Computed values

With r2SCAN+U, we obtain for rhombohedral NiSn(BO₃)₂ [R-3] an elastic constant (C11) of 375 GPa, an elastic constant (C12) of 129 GPa, an elastic constant (C13) of 104 GPa, an elastic constant (C33) of 222 GPa, an elastic constant (C44) of 76.9 GPa and an elastic constant (C14) of 23.1 GPa.

Calculations on Nb4Au [Fmmm] with r2SCAN meta-GGA yield a mean Bader basin volume (Nb) of 17.2 Å³ and a mean Bader basin volume (Au) of 19.9 Å³.

With r2SCAN meta-GGA, we obtain for tetragonal SrCu₂Zn₉ [I4₁/amd] a formation energy of -0.22 eV/atom.

With CCSD(T) embedded in RPA+, we obtain for hydrogen interstitial migration in monoclinic zirconium dioxide (-1 charge state) (remark: this method missed its lab check) a migration barrier (within the (1 0 0) plane) of 1.55 eV.